DFT results

TiTa3Si2 (No. 11)
functional: DFT (r2SCAN)
unit cell volume: 194.3 Å³
number of atoms in the cell: 12

Ti3Ga (No. 59)
functional: r2SCAN+rVV10
unit cell volume: 128.8 Å³
number of formula units Z: 2

CaFeRuO4 (Pmc21)
functional: r2SCAN+U
cell volume: 301.8 Å³
number of atoms in the cell: 28
volume per atom: 10.78 Å³

BiInF6 (No. 26)
functional: r2SCAN+rVV10
volume of the conventional unit cell (16 atoms): 197.8 Å³

WS3 (Pm-3m)
functional: PET-OMat-S (machine-learned potential)
cell volume (Z = 1): 102.7 Å³
volume per atom: 25.68 Å³

Pd4InBi (No. 187)
functional: DFT-PBEsol
unit-cell volume (6 atoms): 103.0 Å³
volume per atom: 17.17 Å³

NaFeO3 (R-3)
functional: MACE-MPA-0+D3(BJ) (machine-learned potential)
cell volume (hexagonal axes, Z = 6): 351.3 Å³

B2 RhGa
functional: HISS
cell volume: 26.58 Å³
number of formula units Z: 1
volume per atom: 13.29 Å³

AgBS2 (No. 122)
functional: DFT (LDA)
unit cell volume (16 atoms): 244.2 Å³

Ga8P5Sb3 (Pm)
functional: PET-OMAD-S (machine-learned potential)
conventional cell volume: 366.2 Å³
number of atoms in the cell: 16

AlGa4N3O3 (Pmm2)
functional: hybrid DFT (HSE06)
unit cell volume: 133.5 Å³
number of atoms in the cell: 11

NbW4Mo (No. 38)
functional: PET-OMAD-S (machine-learned potential)
conventional cell volume: 190.9 Å³
number of formula units Z: 2

Ru14B9 (No. 194)
functional: DFT (r2SCAN)
volume of the unit cell: 499.6 Å³
number of atoms in the cell: 46

MoPt2-type CrNi2 (Immm)
functional: DFT (r2SCAN)
unit cell volume (6 atoms): 63.34 Å³
volume per atom: 10.56 Å³

Ag7TaO6 (No. 146)
functional: optB88-vdW
cell volume (hexagonal axes, 42 atoms): 674.1 Å³

PbO (No. 129)
functional: r2SCAN+rVV10
cell volume V (Z = 2): 73.75 Å³

Ti2Ta3VC4 (No. 5)
functional: PET-OMat-S (machine-learned potential)
unit-cell volume (20 atoms): 248.7 Å³

YTaN2O (P4mm)
functional: hybrid DFT (HSE06)
conventional cell volume: 70.01 Å³
number of atoms in the cell: 5

Mg5CuNi2O8 (No. 123)
functional: r2SCAN+rVV10
remark: doubtful
conventional cell volume: 146.4 Å³
number of atoms in the cell: 16

TaNb3AsBi3 (No. 25)
functional: MACE-MPA-0 (machine-learned potential)
unit cell volume (8 atoms): 173.5 Å³

tetragonal Mn2B
functional: optB86b-vdW
volume of the conventional unit cell (Z = 4): 104.5 Å³

CdZnV2S7 (C2)
functional: DFT-PBEsol
conventional cell volume: 495.1 Å³
number of atoms in the cell: 22
volume per atom: 22.50 Å³

Cs2LiOsC6N6 (Fm-3m)
functional: MACE-MPA-0 (machine-learned potential)
cell volume (Z = 4): 1275 Å³

ordered TiPtGe0.5Si0.5 (No. 160)
functional: B3LYP
conventional cell volume (hexagonal axes): 635.1 Å³
number of atoms in the cell: 36

ordered In0.5Ga0.5S0.5Se0.5 (No. 160)
functional: PET-MAD-S 1.6+D3(BJ) (machine-learned potential)
unit cell volume (hexagonal axes, 12 atoms): 302.1 Å³

Ti2W2Ru (No. 139)
functional: DFT (r2SCAN)
cell volume V (Z = 2): 153.0 Å³
volume per atom: 15.30 Å³

RuCo2Ni (P-6m2)
functional: PET-OMat-S (machine-learned potential)
unit-cell volume: 47.01 Å³
number of atoms in the cell: 4

Mn (No. 194)
functional: MEAM (force field)
volume of the unit cell: 75.03 Å³
number of atoms in the cell: 6

Ca2V2O7 (P-1)
functional: DFT (r2SCAN)
unit cell volume: 289.1 Å³
number of atoms in the cell: 22

ordered Mg0.2Zn0.8S0.8Te0.2 (No. 160)
functional: DFT (r2SCAN)
unit cell volume (hexagonal axes, 30 atoms): 656.9 Å³
volume per atom: 21.90 Å³

La3Au2 (No. 12)
functional: DFT (r2SCAN)
cell volume (Z = 2): 307.7 Å³

ordered TiNiSi0.75Ge0.25 (No. 215)
functional: DFT-PBEsol
unit cell volume: 169.6 Å³
number of atoms in the cell: 12